DFT results

LiBiCu2F8 (I422)
functional: r²SCAN
sizes of spin moments (with spin-orbit coupling, Cu): 0.76 μB

Li2Al2CrSbO8 (Cm)
functional: r2SCAN+U
sizes of spin moments (with spin-orbit coupling, Cr): 2.37 μB

CePuPBr2 (P3m1)
functional: r2SCAN+rVV10
sizes of spin moments (with spin-orbit coupling, Ce): 0.92 μB
sizes of spin moments (with spin-orbit coupling, Pu): 4.71 μB
net spin moment (with spin-orbit coupling): 4.34 μB per formula unit

U₂Ni₃CuSi₄ (P4̄m2)
functional: r²SCAN
sizes of spin moments (with spin-orbit coupling, U): 1.98 μB

TiTa₂W (Fm3̄m)
functional: r²SCAN
sizes of spin moments (with spin-orbit coupling, Ti): 0.70 μB

Mg₂CoIrAs₂ (Ibam)
functional: r²SCAN
sizes of spin moments (with spin-orbit coupling, Co): 1.16 μB

Rb₃UF₈ (I4/mmm)
functional: r2SCAN+U
sizes of spin moments (with spin-orbit coupling, U): 0.80 μB
net spin moment (with spin-orbit coupling): 0.93 μB per formula unit

Cs₂Cu₂NpTe₄ (C2/m)
functional: r2SCAN+rVV10
sizes of spin moments (with spin-orbit coupling, Np): 3.20 μB

Co6NiPt12 (R-3)
functional: r²SCAN
sizes of spin moments (with spin-orbit coupling, Co): 2.17 μB
sizes of spin moments (with spin-orbit coupling, Ni): 0.88 μB
sizes of spin moments (with spin-orbit coupling, Pt): 0.35 μB
net spin moment (with spin-orbit coupling): 17.08 μB per formula unit

K₃Na₂PuO₆ (C2/m)
functional: r²SCAN
sizes of spin moments (with spin-orbit coupling, Pu): 1.11 μB
net spin moment (with spin-orbit coupling): 0.97 μB per formula unit

TaNi₂B₂ (I4/mmm)
functional: r²SCAN
sizes of spin moments (with spin-orbit coupling, Ni): 0.16 μB

VW₂Al₈ (C2/m)
functional: r²SCAN
sizes of spin moments (with spin-orbit coupling, V): 0.42 μB
net spin moment (with spin-orbit coupling): 0.79 μB per formula unit